DFT results

Formula	Space group	System	Theory	Result
CsAlH4	Pnma	-	r2SCAN meta-GGA	electronic dielectric constant 2.50; ε_ionic 3.59; RI 1.58; n_max − n_min 0.004; electronic zero-frequency reflectivity R(0) 0.051; αel 9.42 Å³ per formula unit
C6H5O3PSn	Cc	electrons	HSE06 + SOC	maximum power factor divided by relaxation time at 300 K 14 ×10¹⁰ W/(m K² s); maximum power factor divided by relaxation time at 600 K 20 ×10¹⁰ W/(m K² s); maximum power factor divided by relaxation time at 900 K 19 ×10¹⁰ W/(m K² s)
cubic Laves phase HoRh2	-	-	r2SCAN meta-GGA	Ho 5d contribution to N(EF) in states per eV per Ho atom 0.32; Rh 4d contribution to N(EF) in states per eV per Rh atom 0.49
ScNi4Zn	F-43m	+1.5% biaxial strain parallel to (001)	HISS	DOS within ~0.2 eV of EF 0.374 states/eV per atom; E_strain 3.823 meV per atom; average in-plane normal stress (+ tensile, − compressive) 3.170 GPa
Y6O5F8	P1	-	r2SCAN shifted to the HSE06 gap	E_onset (direct absorption, α = 1/μm) 7.20 eV; theoretical absorption threshold measured from the band-gap energy 0.65 eV; E_onset (direct absorption, α = 10/μm) 7.53 eV; α_direct at λ = 589 nm 0.00 per μm; ideal solar conversion efficiency of a 0.5 micron thick PV cell without phonon-assisted absorption 0.0 %
zinc-blende GaSb	F-43m	-	HSE06 hybrid DFT	magnetization M 0.0 Bohr magnetons per atom
TiFe14Ge	Cmmm	-	r2SCAN meta-GGA	principal EFG component Vzz at the Ti site 3.82 ×10²¹ V/m²; ηQ(Ti) 0.29; size of the Ti NMR quadrupolar coupling CQ 22.8 MHz; highest zero-field quadrupole resonance frequency of the Ti nuclei 4.84 MHz; principal EFG component Vzz at the Ge site -3.48 ×10²¹ V/m²; ηQ(Ge) 0.94
Ni2Zn2Ga	C2/m	-	r2SCAN meta-GGA	size of the Zn NMR quadrupolar coupling CQ 4.40 MHz; highest zero-field quadrupole resonance frequency of the Zn nuclei 1.25 MHz; principal EFG component Vzz at the Ga site 8.22 ×10²¹ V/m²; ηQ(Ga) 0.07; size of the Ga NMR quadrupolar coupling CQ 34.0 MHz; highest zero-field quadrupole resonance frequency of the Ga nuclei 17.0 MHz